HfWS<sub>2</sub>Te<sub>2</sub> in P-3m1, trigonal | r2SCAN meta-GGA | computed energy band gap 0.0 eV
L12 Co<sub>3</sub>Ta | r2SCAN meta-GGA | maximum phonon frequency 278 1/cm | phonon band center 192 1/cm | equivalent Debye temperature for the first phonon frequency moment 369 K | widest gap in the phonon density of states 0 1/cm | zero-point vibrational energy (ZPVE) 35.8 meV atom⁻¹ | heat capacity per unit mass at constant volume and 298 K 0.258 kJ/(kg K)
Er<sub>2</sub>SrSe<sub>4</sub> in Pnma, orthorhombic | r²SCAN+rVV10 | mean Bader charge on strontium atoms 1.53 e | mean Bader charge on erbium atoms 1.91 e | mean Bader charge on selenium atoms -1.34 e
CrRh2 in P63/mmc | GGA-PBEsol | DOS near E<sub>F</sub> (about ±0.2 eV) 0.791 states/eV per atom